Simulation summary

compound  space group  system  theory  result
KNa3Si8  P6/mmm  -  DFT-r2SCAN  minimum plasma frequency over polarization directions 2.33 eV; ratio of the second-largest to the largest principal plasma energy 1; flat-surface solar absorptance 51 %; T_vis (daylight, 10 nm thick film) 85 %; Q_LSP (−ε′/ε″) at 633 nm 0.00; reflectivity R(λ = 633 nm) 39 %
LaMgZn  P31m  zinc-site gallium (next to 6 La and 3 Mg), 1/9 substitution  DFT-HSE06  DOS near E_F (about ±0.4 eV) 0.701 states/eV per atom